When WS<sub>2</sub> monolayer on a Ni (111) electrode is calculated with r²SCAN+rVV10, the rigid work of separation is 1.19 J m-2, the vertical distance between the monolayer and the surface is 2.14 angstrom, the work function Φ of the contact is 5.03 eV and the ΔE<sub>vac</sub> on adding the sheet is -0.411 eV.
When the (010) facet of orthorhombic Li<sub>2</sub>CdGeSe<sub>2</sub>S<sub>2</sub> [No. 31] (against: water) is calculated with HSE06, as a correction to r²SCAN+rVV10, the HSE06 depth of the valence band maximum below the vacuum level is 6.46 eV and the surface electron affinity χ calculated with HSE06 is 3.31 eV.
When monoclinic C<sub>12</sub>H<sub>11</sub>N<sub>3</sub>O<sub>5</sub> [No. 4] is calculated with r²SCAN+rVV10, the E<sub>form</sub> is -0.3 eV atom⁻¹.
We ran BEEF-vdW on PbCdSn2Se4 [P2/m] and found that its G<sub>H</sub> is 22.37 GPa, its Young's modulus E in the Hill approximation is 57.80 GPa, its Voigt-Reuss-Hill Poisson ratio ν<sub>VRH</sub> is 0.292, its longitudinal acoustic velocity (polycrystalline average) is 3.447 km/s, its polycrystalline shear wave velocity is 1.868 km/s and its Debye characteristic temperature from elastic data is 203.7 K.
When a hydrogen interstitial in orthorhombic Ga<sub>5</sub>As<sub>3</sub>Se<sub>3</sub> [No. 25] (in the growth that favours it most) is calculated with r²SCAN+rVV10 with HSE06 band edges, the defect formation energy E^f for a mid-gap Fermi level is 0.96 eV.
We ran r²SCAN+rVV10 on rhombohedral Na<sub>3</sub>CuSe<sub>2</sub> [No. 167] and found that its 3d orbital population per Cu atom (occupied states) is 9.8, its occupied Cu 3d band centre relative to the VBM is -1.48 eV, its 4p orbital population per Se atom (occupied states) is 5.2 and its occupied Se 4p band centre relative to the VBM is -1.69 eV.
When ZrTi2MoZn2 [Cmmm] is calculated with hybrid DFT (HSE06), the density of states within about 0.2 eV of the Fermi energy is 0.680 states/eV per atom.
We ran DFT (r2SCAN) on Y5FeNi [Cc] and found that its total magnetic moment per atom is 0.0 μ_B/atom.
We ran DFT (PBEsol) on Mo3Ir4Co [Cmm2] and found that its Debye characteristic temperature from elastic data is 412.3 K.
We ran r²SCAN+U+rVV10 on orthorhombic Cs<sub>2</sub>GaTiI<sub>6</sub> [No. 71] and found that its E_above_hull is 67 meV/atom, its density is 4.59 g/cc and its formation energy E<sub>f</sub> calculated with spin–orbit coupling (SOC) is -1.149 eV atom⁻¹.
We ran DFT (r2SCAN) on tetragonal CrNi<sub>4</sub> [No. 87] and found that its lattice parameter a is 5.521 angstrom, its c is 3.440 angstrom, its density is 9.085 g/cc, its mean nearest-neighbor separation is 2.438 angstrom and its average distance from Cr to its 12 nearest neighbors is 2.451 angstrom.
When cubic Mg<sub>3</sub>Ni<sub>2</sub>Sn [No. 227] is calculated with DFT (r2SCAN), the Im ε<sub>inter</sub> at ħω = 3 eV is 12 and the Im ε<sub>inter</sub> at ħω = 5 eV is 4.9.